Compound  Space group  Case  Method  Remark  Result
amorphous Ti53Zr47  -  -  r2SCAN meta-GGA  a learned potential made the glass; some cells are partly ordered  harmonic cV at 500 K 0.358 J/g·K; harmonic cV at 600 K 0.361 J/g·K
C₂₀H₂₈N₆O₆S₂  P-1, #2  -  r²SCAN+rVV10  -  average volume per atom 9 Å^3/atom
CaIn₃  I4/mmm, #139  -  r2SCAN meta-GGA  -  imaginary part of the interband dielectric function at 0.5 eV 61; imaginary part of the interband dielectric function at 0.75 eV 49; imaginary part of the interband dielectric function at 1 eV 43; imaginary part of the interband dielectric function at 1.25 eV 44; imaginary part of the interband dielectric function at 1.5 eV 33; imaginary part of the interband dielectric function at 2 eV 16
Hf2RhIrBi2  Pm  -  HSE06 hybrid DFT  -  calculated energy band gap 0.4 eV
Si(SO₄)₂  C2/m, #12  -  r²SCAN + SOC  -  r2SCAN band gap with spin-orbit coupling 6.15 eV
Ca2MnO3  Immm  -  DSH  -  maximum spin magnetic moment on a single atom 4.662 μ_B
K4UO2(PO4)2  P42/nmc  -  r2SCAN meta-GGA  -  F_vib(50 K) 69 meV atom⁻¹; F_vib(100 K) 66 meV atom⁻¹; F_vib(200 K) 51 meV atom⁻¹; F_vib(298 K) 29 meV atom⁻¹; F_vib(600 K) -74 meV atom⁻¹; F_vib(1000 K) -265 meV atom⁻¹
fcc indium  -  (100) facet, outermost layer In, subsurface In  r2SCAN meta-GGA  -  azimuthally averaged tensile surface stress 0.8 N/m
In₂Sn₂Bi₃  Cmmm, #65  -  r²SCAN+rVV10  -  average volume per atom 30 Å^3/atom
tin(II) chloride fluoride (SnClF)  Pnma, #62  -  r²SCAN+rVV10  -  maximum phonon wavenumber 394 cm^-1; zone-center wavenumber νLO of the highest longitudinal mode 394 cm^-1; phonon band centre 159 cm^-1; Debye temperature θD from the average phonon frequency 305 K; width of the largest phonon bandgap 0 cm^-1; vibrational energy at 0 K 29.6 meV atom⁻¹
Sr₄Sn₂SbP₃  Cm, #8  -  PET-OMat-S (machine-learned potential)  -  formation enthalpy -0.8 eV/atom
bismuth (Bi)  Pmmn, #59  -  r²SCAN+rVV10  -  average atomic basin volume of bismuth from Bader analysis 34.7 Å³